crystal & space group & case & theory & remark & result \\
\hline
TaCuAg$_2$Te$_4$ & P$\bar{4}$2m, No. 111 & - & HSEsol & without LO-TO splitting & highest Γ-point phonon frequency 218 1/cm \\
Pr2Mn2O3Se2 & I4/mmm & - & DFT-HSE06 & 4f levels left out & calculated minimum direct energy gap 3.12 eV \\
intermetallic Sc$_4$Rh$_5$Zn & P4/mmm & - & DFT-r2SCAN & - & Sc 3d projected DOS at the Fermi level (states/eV per Sc atom) 0.22; Rh 4d projected DOS at the Fermi level (states/eV per Rh atom) 0.15; Zn 3d projected DOS at the Fermi level (states/eV per Zn atom) 0.007 \\
Sr3CrV2O9 & P-3m1 & - & r2SCAN+U & - & total magnetic moment per atom 0.13 μB/atom \\
RbAc(HF$_2$)$_2$F$_2$ & C2/c & - & DFT-r2SCAN & - & electron effective mass along a direction 15° from [001] 0.51 m_e; electron mass transverse to that direction 0.49 m_e \\
LiGeTaO$_5$(1 1 0) surface & C2/c & terminated by Ge over LiO$_2$, from the bulk band edges & DFT-r2SCAN & - & VBM depth below vacuum 7.65 eV \\
nickel ditelluride & Pnnm & - & DFT-r2SCAN & - & total magnetic moment per atom 0.00 μB/atom \\
titanium zirconium tantalum selenide TiZrTaSe$_6$ & P3m1 & -3% biaxial strain in the (0001) plane & DFT-HSE06 & - & electronic density of states near the Fermi level (within about 0.2 eV) 0.271 states/eV per atom \\